Calculated properties

Formula & Space group & Method & Result \\
\hline
Y13Hf16N30 & P-3m1 & r2SCAN & unit-cell volume 754.6 Å³; number of atoms in the cell 59 \\
TiV2Mo & F-43m & r2SCAN & cell volume 232.9 Å³; number of formula units Z 4; volume per atom 14.56 Å³ \\
Pd-Bi compound Pd2Bi & I4/mmm & r2SCAN & volume of the conventional unit cell 111.5 Å³; number of atoms in the cell 6 \\
Mo-Pt compound MoPt3 & Pm-3m & PBE & unit cell volume (4 atoms) 62.68 Å³ \\